Simulation summary

PET-MAD-S 1.6 (machine-learned potential) predicts that TlCdRbCl6 in #149 has a unit cell volume (9 atoms) of 293.9 Å³ and a volume per atom of 32.65 Å³.

DFT (r2SCAN) predicts that Mo6W in #139 has a unit cell volume of 219.4 Å³, a number of atoms in the cell of 14 and a volume per atom of 15.67 Å³.

vdW-DF2 predicts that NbTaHf2S8 in #156 has a volume of the unit cell of 276.9 Å³ and a number of formula units Z of 1.

DFT (PBEsol) gives Al2PAs in P-4m2 a conventional cell volume (4 atoms) of 86.39 Å³ and a volume per atom of 21.60 Å³.

r2SCAN+rVV10 predicts that BiHgAs in #8 has a conventional cell volume (Z = 4) of 334.0 Å³.

DFT (r2SCAN) gives Nb4MoGe2P in I4/mcm a unit-cell volume of 506.2 Å³ and a number of formula units Z of 4.

SevenNet-l3i5 (machine-learned potential) predicts that CrTiO3 in #155 has a unit cell volume (hexagonal axes, 30 atoms) of 332.6 Å³ and a volume per atom of 11.09 Å³.

DFT (r2SCAN) predicts that RuCr6 in #11 has a unit cell volume of 925.4 Å³ and a number of atoms in the cell of 70.